Simulation summary

CuF3 (R-3c), compare: mixture | LDA | band gap calculated within the local density approximation 0.50 eV